Calculated properties

* CsCl-type LiAg (Pm-3m): DFT (PBE) conventional cell volume 31.54 Å³, number of atoms in the cell 2
* NiAgCu2 (P4mm): MACE-MPA-0 (machine-learned potential) unit cell volume (Z = 1) 53.06 Å³
* BaS3 (P-421m): HSE06 hybrid DFT unit cell volume 201.1 Å³, number of atoms in the cell 8
* TaYO₄ (#115): SevenNet-0 (machine-learned potential) conventional cell volume 69.64 Å³, number of atoms in the cell 6, volume per atom 11.61 Å³
* AlWO4 (C2/m): r2SCAN+D4 cell volume (24 atoms) 236.2 Å³
* K₄AsI (#139): PET-OMAD-S (machine-learned potential) unit cell volume (12 atoms) 512.0 Å³
* WZnAl2 (I-4m2): WC cell volume 115.7 Å³, number of formula units Z 2, volume per atom 14.47 Å³
* PtCoSi (#194): r2SCAN meta-GGA unit cell volume (6 atoms) 74.01 Å³
* Mg₃Se₂Te (#8): DFT (PBEsol) cell volume V (Z = 2) 340.9 Å³, volume per atom 28.41 Å³
* Ga₂Cs₄S₅ (#2): r2SCAN+rVV10 volume of the unit cell 705.5 Å³, number of formula units Z 2
* Zr₄YK₆Se₁₀ (#166): r2SCAN+rVV10 volume of the unit cell (hexagonal axes, Z = 3) 1716 Å³, volume per atom 27.24 Å³
* MgBaSe₂ (#166): r2SCAN+rVV10 unit cell volume (hexagonal axes) 329.9 Å³, number of formula units Z 3
* La₃LiSe₅ (#193): r2SCAN meta-GGA volume of the unit cell (18 atoms) 456.5 Å³
* Au₃Ba₆SbAs₂ (#71): r2SCAN meta-GGA cell volume V (Z = 2) 788.7 Å³
* ordered Al₀.₇₅In₀.₂₅ (#139): DFT-LDA cell volume 144.8 Å³, number of atoms in the cell 8
* CsRbMg2Cl6 (Fm-3m): r2SCAN meta-GGA conventional cell volume (40 atoms) 1026 Å³
* ThOs2P2 (P4/nmm): r2SCAN meta-GGA unit cell volume (10 atoms) 167.4 Å³
* TbIG (Fe₅Tb₃O₁₂): PBE+D3 volume of the unit cell (160 atoms) 1894 Å³, volume per atom 11.84 Å³
* hexagonal La₂O₃: revPBE cell volume (Z = 1) 84.91 Å³
* CuCoRh₄Ru₂ (#21): DFT (PBEsol) unit cell volume 205.9 Å³, number of atoms in the cell 16, volume per atom 12.87 Å³
* Tl₂Pd₅Hf (#139): r2SCAN meta-GGA volume of the conventional unit cell (Z = 2) 310.7 Å³
* SiGe (P63/mmc): DFT (PBEsol) unit cell volume 70.76 Å³, number of formula units Z 2
* bcc W: SevenNet-l3i5 (machine-learned potential) volume of the conventional unit cell 32.43 Å³, number of atoms in the cell 2
* CmSbBr₆ (#5): r2SCAN+rVV10 unit cell volume 558.2 Å³, number of atoms in the cell 16, volume per atom 34.89 Å³